First-principles data

Task: estimate the r2SCAN with HSE06 band edges result for erbium substituting for lithium (ErLi) in Li7TaO6 (R3, rhombohedral) (3a site (0, 0, 0), most favorable growth conditions for the defect) (remark: further charges may be stable).
Answer: formation energy at the VBM for charge state +2 -6.41 eV, formation energy at the VBM for charge state +1 -1.54 eV and formation energy at the VBM for charge state 0 3.72 eV

Q: What does r2SCAN give for Ca2Pd (Pnma)?
A: The C_abs/V of a small sphere in water (400–700 nm) is 38 μm²/μm³ and the C_abs/V of a small sphere in water (700–1350 nm) is 5.2 μm²/μm³.

Task: estimate the r2SCAN result for MnAg2Au8 (C2/m, monoclinic).
Answer: density of states at the Fermi level 0.28 per eV per atom

Task: estimate the r2SCAN+rVV10 result for BiHfSe (P3m1, trigonal).
Answer: C_abs/V of a small sphere in water (400–700 nm) 20 μm²/μm³ and C_abs/V of a small sphere in water (700–1350 nm) 3.8 μm²/μm³

Q: What does r2SCAN give for Sc3MgCu4 (R-3m, rhombohedral)?
A: The position of the reflectivity dip is 410 nm and the reflectance R(λ_dip) is 35 %.

Task: estimate the r2SCAN shifted to the HSE06 gap result for KFe2S3 (Cmcm, orthorhombic).
Answer: RI at 589 nm (along a) 2.95, RI at 589 nm (along b) 2.38 and refractive index at 589 nm for light polarized along c 3.00

Task: estimate the r2SCAN result for the Ti6Al2C (10-11) surface (P-3m1, trigonal).
Answer: E_surf 2.2 J m-2

Task: estimate the r2SCAN result for La2Ru2Cu (C2/c, monoclinic).
Answer: unscreened Drude plasma frequency ħω_p 2.34 eV, minimum principal-axis bare plasma energy ħω_p,min 1.53 eV, lowest plasmon frequency 10.83 eV, solar absorptivity of the opaque material 41 %, daylight transmittance of a 10 nm film 17 % and width of the hyperbolic region 0.00 eV

Q: What does HSE06 + spin-orbit coupling give for conduction electrons in K2AlF5 (P4/mmm, tetragonal)?
A: The Seebeck coefficient at 600 K and a carrier concentration of 1e+18 cm⁻³ is -527 μV/K, the Seebeck coefficient at 600 K and a carrier concentration of 1e+19 cm⁻³ is -330 μV/K and the Seebeck coefficient at 600 K and a carrier concentration of 1e+20 cm⁻³ is -149 μV/K.

Q: What does r2SCAN give for Hf3Co2Ga4 (P3, trigonal)?
A: The lattice parameter a is 6.553 angstrom and the c is 3.786 angstrom.

Q: What does r2SCAN give for CoPd2Se4 (Imma, orthorhombic)?
A: The unscreened Drude plasma frequency ħω_p is 2.85 eV, the minimum principal-axis bare plasma energy ħω_p,min is 2.68 eV, the lowest plasmon frequency is 19.67 eV, the solar absorptivity of the opaque material is 46 %, the daylight transmittance of a 10 nm film is 25 % and the width of the hyperbolic region is 0.00 eV.

Task: estimate the HSE06 result for 54R-ZnS (R3m).
Answer: computed lowest direct bandgap 3.39 eV and computed E_g (with SOC) 3.37 eV
In experiments on ZnS (phase not stated), the band gap is 3.6 eV (bulk). In experiments on ZnS (zincblende, F-43m), the band gap is 3.54 eV (300 K, direct).

Task: estimate the r2SCAN with HSE06 band edges result for indium substituting for cadmium (InCd) in AgCuCdSiSe4 (I-4, tetragonal) (optimal growth conditions for forming the defect).
Answer: formation energy at the VBM for charge state +1 -0.27 eV, formation energy at the VBM for charge state 0 1.00 eV and formation energy at the VBM for charge state -1 2.42 eV

Q: What does r2SCAN give for hafnium substituting for silicon (HfSi) in amorphous Si40N40O20 (average over sites) (remark: the same calculation in HSE06 failed its lab check in oxides; a learned potential made the glass)?
A: The (+1/0) defect level above the top of the valence band is -0.10 eV and the (0/-1) defect level above the top of the valence band is 3.14 eV.

Q: What does HSE06 give for TaW2Mo (Immm, orthorhombic)?
A: The volume per atom is 16 Å³ per atom.

Task: estimate the r2SCAN with HSE06 band edges result for aluminum substituting for gallium (AlGa) in TaPtGa (F-43m, cubic) (optimal growth conditions for forming the defect).
Answer: formation energy at the VBM for charge state 0 0.07 eV

Task: estimate the r2SCAN result for Ga2O3 (R-3, rhombohedral).
Answer: elastic constant C15 12.8 GPa

Task: estimate the r2SCAN result for LaP2 (Cc, monoclinic).
Answer: electron DOS effective mass 0.67 mₑ, electron effective density of states (Nc) at 300 K 1.4e+19 cm^-3, spacing of the two lowest CBs 0.14 eV, hole effective mass 0.91 mₑ, density-of-states mass m_d* for holes 0.82 mₑ and effective density of states in the valence band at 300 K 1.9e+19 cm^-3

Task: estimate the r2SCAN+D3(BJ) result for AsPO2F6 (P-1, triclinic) (under an applied pressure of 2 GPa).
Answer: lowest zone-center optical phonon frequency (negative if imaginary) 53.41 cm-1

Task: estimate the r2SCAN result for Sc5MnCu4 (P4/mmm, tetragonal).
Answer: Sc 3d partial density of states at the Fermi level per eV per Sc atom 0.68, Mn 3d partial density of states at the Fermi level per eV per Mn atom 0.53 and Cu 3d partial density of states at the Fermi level per eV per Cu atom 0.090

Q: What does r2SCAN+rVV10 give for Li4Ba2TlBi3 (P-4m2, tetragonal)?
A: The Ba atomic magnetic moment μ(Ba) is 0.03 μ_B and the Tl atomic magnetic moment μ(Tl) is 0.09 μ_B.

Q: What does r2SCAN give for Ca2AlSbO6 (P21/c, monoclinic) (temperature: 300 K)?
A: The lattice thermal conductivity κ_L of an individual 100 nm crystallite along the a axis is 5.2 W/m·K, the phonon thermal conductivity in the b direction inside one 100 nm grain is 5.1 W/m·K and the c-axis lattice thermal conductivity of a single 100 nm grain is 5.4 W/m·K.

Q: What does r2SCAN give for Pd3PtIn (P-1, triclinic)?
A: The volume per atom is 16 Å³ per atom.

Task: estimate the HSE06 result for the Ag9Cu (110) surface (P4/m, tetragonal) (film thickness 4.5 Å) (remark: doubtful: the k-mesh, or the interpolation on it, may be too coarse).
Answer: N(E) within ~0.2 eV of E_F 0.201 states/eV per atom

Task: estimate the r2SCAN+U result for Ba4CeMn3O12 (R-3m, rhombohedral).
Answer: ΔH_f -2.8 eV per atom

Task: estimate the r2SCAN + spin-orbit coupling result for SbOF3 (P42/mnm).
Answer: valence-band spin splitting Δ_v 0.00 meV, spin-splitting parameter α of the valence band 0.00 eV Å, SOC-induced conduction-band spin splitting 0.00 meV and CB spin-splitting coefficient α 0.00 eV Å

Task: estimate the HSE06 result for RhCu2Al4 (Cmmm, orthorhombic).
Answer: ΔH_f -0.6 eV per atom

Q: What does LDA give for Be2ZnCdSe4 (I-4)?
A: The volume per atom is 20 Å³ per atom.

Task: estimate the r2SCAN on a learned potential's paths result for tantalum vacancy (V_Ta) diffusion in β-Ta (P42/mnm, tetragonal) (path: the easiest).
Answer: migration energy 0.84 eV

Task: estimate the HSE06 + spin-orbit coupling result for conduction electrons in Ba2GaTaO6 (Fm-3m, cubic).
Answer: Seebeck coefficient at 900 K and a carrier concentration of 1e+18 cm⁻³ -797 μV/K, Seebeck coefficient at 900 K and a carrier concentration of 1e+19 cm⁻³ -599 μV/K, Seebeck coefficient at 900 K and a carrier concentration of 1e+20 cm⁻³ -402 μV/K and Seebeck coefficient at 900 K and a carrier concentration of 1e+21 cm⁻³ -212 μV/K

Q: What does r2SCAN give for YNiCu (P-6m2, hexagonal)?
A: The position of the reflectivity dip is 540 nm and the reflectance R(λ_dip) is 54 %.

Q: What does r2SCAN give for K4MgTi3S8 (R-3m, rhombohedral)?
A: The volume per atom is 21 Å³ per atom.